formula	space group	theory	magnetic moment per formula unit [μB]
AgCuIn2Se4	I-4	r²SCAN+rVV10	0.00